Simulation summary

crystal; symmetry; measured; method; remark; energy of formation [eV/atom]
FeAlSi2; Cmcm; -; optB86b-vdW; doubtful: it includes the strain energy of another functional's geometry; -0.33
Ag3Cu8AuO6; P-1; -; r2SCAN+U; -; -0.46
VSn4Te10; P-3m1; -; BEEF-vdW; doubtful: it includes the strain energy of another functional's geometry; -0.10
wurtzite ZnS; P63mc; ZnS (F-43m): formation enthalpy = -205.98 kJ/mol (298 K, more stable of two crystalline forms); OFR2; -; -0.87